{"formula": "Mg₂GeSiN₄", "sg": "No. 31", "xc": "r²SCANh", "volume of the unit cell [Å³]": 176.5, "number of formula units Z": 2}
{"formula": "B₂AsSb", "sg": "No. 115", "xc": "DFT (r2SCAN)", "cell volume V [Å³]": 63.53, "number of formula units Z": 1}
{"formula": "CdAl₄O₇", "sg": "No. 15", "xc": "hybrid DFT (HSE06)", "cell volume V (48 atoms) [Å³]": 584.6}
{"formula": "ZrMo₃Hf₂Ta₂C₄N₄", "sg": "No. 12", "xc": "DFT (r2SCAN)", "unit cell volume (Z = 2) [Å³]": 357.9}
{"formula": "In3Al2Sb3As2", "sg": "Cm", "xc": "DFT (r2SCAN)", "volume of the conventional unit cell (20 atoms) [Å³]": 596.6}
{"formula": "LaYAl₂O₆", "sg": "No. 11", "xc": "DFT (PBE)", "conventional cell volume [Å³]": 217.0, "number of atoms in the cell": 20, "volume per atom [Å³]": 10.85}
{"formula": "Ti2Li", "sg": "P63/mmc", "xc": "DFT (PBEsol)", "unit cell volume (6 atoms) [Å³]": 94.67}
{"formula": "GaBSb₂", "sg": "No. 156", "xc": "DFT (r2SCAN)", "unit cell volume [Å³]": 185.5, "number of atoms in the cell": 8}